Calculated properties

When Si$_2$CGe (P6$_3$mc) ((0001)-plane biaxial strain: -2.25%) is calculated with r²SCAN+D3(BJ), the volume is 14.5 Å³/atom.
We ran DFT-r2SCAN on the (001) facet of BaLa$_2$Ni$_6$B$_6$C$_3$ (I4/mmm) (spin-unpolarized) and found that its surface energy is 1.28 J/m2.
When Pa$_2$ZnSi$_3$ (P$\bar{6}$m2) is calculated with DFT-r2SCAN, the mean Bader charge (Pa) is 1.52 e, the mean Bader charge (Zn) is -0.54 e and the mean Bader charge (Si) is -0.84 e.
When Ba$_2$IrH$_5$ (I4mm) is calculated with DFT-r2SCAN, the hole mass (in the ab plane) is 1.3 m_e and the hole mass (along c) is 38 m_e.
We ran DFT-r2SCAN on Y$_2$NiSb (Pnma) and found that its resistivity times mean free path along worst axis is 39.2 ×10⁻¹⁶ Ω m² and its spin polarisation of current is -8 %.
We ran HSE06 with spin–orbit coupling on electron carriers in Rh2O3(II)-type alumina and found that its Seebeck coefficient at 900 K (doping 1e+18 per cm³) is -509 μV/K, its Seebeck coefficient at 900 K (doping 1e+19 per cm³) is -313 μV/K and its Seebeck coefficient at 900 K (doping 1e+20 per cm³) is -136 μV/K.
We ran DFT-r2SCAN on indium (Fm$\bar{3}$m) (spin-unpolarized) and found that its calculated band gap is 0.00 eV. In experiments on In (phase not stated), the band gap is 0 eV (a metal, no gap).
When Nb on Si's site in ZnSiAsP (Cc) is calculated with r²SCAN with HSE06 band edges, the zero phonon line (electron capture at charge +1) is 1.24 eV, the relaxation energy (electron capture at charge +1) is 0.08 eV, the emission peak if radiative (electron capture at charge +1) is 1.15 eV and the emission width at 300 K (electron capture at charge +1) is 0.15 eV.
When Sc$_5$RhPt$_4$ (P4/mmm) is calculated with DFT-r2SCAN, the formation energy is -1.25 eV/atom.
We ran DFT-r2SCAN on Ti5GaAl2 (I4/mmm) and found that its width of hyperbolic range is 0.00 eV and its mean interband ε2 from 800 to 2500 nm is 44.
When BaAl2Ge2 (Pnma) is calculated with r²SCAN with spin–orbit coupling (remark: The undoped crystal's own electrons and holes change the coefficient by 10 μV/K or more up to 10²⁰ per cm³ at 300 K, up to 10²⁰ at 600 K and up to 10²⁰ at 900 K, and the second set's often at heavier doping and lower temperature too. Those values, of which some even have their sign reversed, hang on the overlap, and on giving electrons and holes the same relaxation time. r2SCAN can close a real gap. HSE06 gives these bands no gap), the undoped Seebeck coefficient (300 K) is -8 μV/K, the undoped Seebeck coefficient (600 K) is -26 μV/K and the undoped Seebeck coefficient (900 K) is -30 μV/K.
When La$_2$RuInC (P4/mmm) is calculated with DFT-r2SCAN, the shear modulus is 37.9 GPa, the Young's modulus is 99.8 GPa, the Poisson ratio is 0.32, the density is 7.23 g/cm³, the hydrostatic bulk modulus is 87.3 GPa and the universal anisotropy index is 3.9.
We ran DFT-r2SCAN on ordered Hf$_{0.8}$Zr$_{0.2}$S$_{1.2}$Se$_{0.8}$ (P3m1) (pressurized to 0.5 GPa) and found that its hole mass (harmonic mean over directions) is 0.338 m_e.
We ran DFT-PBEsol on delafossite copper aluminum oxide (R$\bar{3}$m) (-1% uniaxial strain parallel to [0001]) and found that its calculated smallest direct gap is 2.571 eV.
When TbNiGa2 (Cmcm) is calculated with DFT-r2SCAN, the elastic constant (C44) is 55.0 GPa, the elastic constant (C55) is 97.1 GPa and the elastic constant (C66) is 43.1 GPa.
We ran DFT-r2SCAN on BaCu$_2$B$_2$ (I4/mmm) and found that its density of states within about 0.2 eV of the Fermi level is 0.320 states/eV per atom, its Drude plasma energy (mean over directions) is 5.470 eV, its Drude plasma energy (in the basal plane) is 6.091 eV, its Drude plasma energy (along c) is 3.943 eV, its resistivity times mean free path, ρλ (mean over directions) is 12.99 10⁻¹⁶ Ω m² and its resistivity times mean free path, ρλ (in the basal plane) is 11.04 10⁻¹⁶ Ω m².
When RhCo$_7$ (P$\bar{6}$m2) ((11$\bar{2}$0)-plane biaxial strain: -2.4%) is calculated with DFT-PBEsol, the density of states within about 0.2 eV of the Fermi level is 1.022 states/eV per atom, the spin polarisation near the Fermi level is -25.04 %, the largest spin moment on one atom is 1.722 μB, the energy relative to the unstrained cell is 17.12 meV/atom and the mean in-plane stress, positive in tension is -10.37 GPa.
We ran DFT-r2SCAN on β-magnesium pyrovanadate (-0.8% uniaxial strain parallel to [100]) and found that its lowest optical phonon at the zone centre (negative if imaginary) is 69.84 cm⁻¹, its mean electronic relative permittivity is 3.754 and its long-wavelength refractive index (mean over directions) is 1.938.
We ran r²SCAN+rVV10 on Rb2NaBiBr6 (P21/c, no. 14) and found that its field gradient Vzz (Rb) is -1.18 ×10²¹ V/m², its field gradient's asymmetry (Rb) is 0.54, its quadrupole coupling size (Rb) is 3.82 MHz, its highest NQR line (Rb) is 2.00 MHz, its field gradient Vzz (Na) is 0.153 ×10²¹ V/m² and its field gradient's asymmetry (Na) is 0.77.
We ran DFT-r2SCAN on Sr$_2$Pt$_3$InAl$_4$ (P$\bar{4}$m2) and found that its colour CIELAB (L*) is 84, its colour CIELAB (a*) is -2, its colour CIELAB (b*) is 7 and its colour CIELAB (C*) is 8.
We ran DFT-PBEsol on Mn$_2$CoAl (P4mm) (remark: doubtful) and found that its elastic constant C12 is 130.7 GPa, its elastic constant C13 is 134.3 GPa, its elastic constant C33 is 305.3 GPa, its elastic constant C44 is 153.4 GPa, its largest spin moment on one atom is 2.095 μB and its Poisson's ratio (Hill average) is 0.234.
We ran r²SCAN+rVV10 on AgCuCdSnSe$_4$ (I$\bar{4}$) and found that its Young's modulus is 43 GPa.
We ran r²SCAN+DMFT at 600 K with a fixed double counting on Mn2Fe3Ga3 (Pmmm) and found that its magnetic ions' share of the states at the poorer edge of the gap by DMFT, taken as 0 if there is no gap or a wide band sets it is 0.00 %.
We ran DFT-PBEsol on the (321) facet of Sc$_4$Sn$_3$ (I$\bar{4}$3d) and found that its surface energy is 1.34 J/m2.